Zr₂Ni₂Li (P4/mbm) by SevenNet-l3i5 (machine-learned potential) -> cell volume V 167.0 Å³, number of formula units Z 2
HfSiC2 (P-4m2) by LDA -> cell volume V 50.79 Å³, number of atoms in the cell 4
Y₃Fe₂ (P6₃/m) by GGA-PBEsol (remark: doubtful) -> cell volume V 212.0 Å³, number of formula units Z 2
AuAg₃ (Cmmm) by EAM (force field) -> cell volume V 134.7 Å³, number of atoms in the cell 8
thortveitite-type Mg₂As₂O₇ (C2/m) by GGA-PBEsol -> cell volume V 261.4 Å³, number of atoms in the cell 22
CaYFe₄Si₄ (P4/mmm) by r²SCAN -> cell volume V (10 atoms) 156.7 Å³, volume per atom 15.67 Å³
Au₂CuSn (Fm3̄m) by GGA-PBEsol -> cell volume V 276.4 Å³, number of formula units Z 4, volume per atom 17.28 Å³
FeCoP (Pnma) by r²SCAN -> cell volume V (Z = 4) 129.1 Å³